r²SCAN run on In2C3N6 (#12), under uniaxial strain of -3% in the [100] direction finished: frequency of the lowest Γ-point optical mode (negative values denote imaginary frequencies) = 90.45 cm^-1
GGA-PBEsol run on MnAl4 (#87) finished: frequency of the lowest Γ-point optical mode (negative values denote imaginary frequencies) = 196.6 cm^-1
r²SCAN run on barium yttrium oxide (BaY2O4) (#227) finished: frequency of the lowest Γ-point optical mode (negative values denote imaginary frequencies) = 110.7 cm^-1, direction-averaged optical dielectric constant = 3.651, direction-averaged n(0) = 1.911, refractive index difference ne − no = 0.000
PET-OMAD-S+D3(BJ) (machine-learned potential) run on AuBr3 (P-1) finished: frequency of the lowest Γ-point optical mode (negative values denote imaginary frequencies) = 43.93 cm^-1
GGA-PBEsol run on Nb4N5 (#87), +1.6% biaxial strain parallel to (001) finished: frequency of the lowest Γ-point optical mode (negative values denote imaginary frequencies) = 112.5 cm^-1
r²SCAN run on ReCrB2 (#38) finished: frequency of the lowest Γ-point optical mode (negative values denote imaginary frequencies) = 193.0 cm^-1
HSE run on RaAuSeF (#129), -1.5% biaxial strain parallel to (110) finished: frequency of the lowest Γ-point optical mode (negative values denote imaginary frequencies) = -57.98 cm^-1
r²SCAN run on Ru2CuPtO8 (#71), -0.5% biaxial strain parallel to (100) finished: frequency of the lowest Γ-point optical mode (negative values denote imaginary frequencies) = 55.21 cm^-1
GGA-PBEsol run on Mg3Pd2AuGa3 (#189) finished: frequency of the lowest Γ-point optical mode (negative values denote imaginary frequencies) = 78.64 cm^-1, phonon-limited basal-plane resistivity at 300 K = 13.09 μΩ·cm, c-axis ρe-ph at 300 K = 17.78 μΩ·cm, electron-phonon coupling parameter = 0.345, electron MFP at 300 K = 11.42 nm
HSE run on BaNiSn3 (#107), +2% biaxial strain in (001), no Poisson relaxation finished: frequency of the lowest Γ-point optical mode (negative values denote imaginary frequencies) = 72.73 cm^-1
GGA-PBEsol run on ZrMo2O8 (C2/c), +1% uniaxial strain along [100] finished: frequency of the lowest Γ-point optical mode (negative values denote imaginary frequencies) = 62.08 cm^-1, direction-averaged optical dielectric constant = 4.991, direction-averaged n(0) = 2.234
rVV10 run on PtSeS (#10) finished: frequency of the lowest Γ-point optical mode (negative values denote imaginary frequencies) = 25.14 cm^-1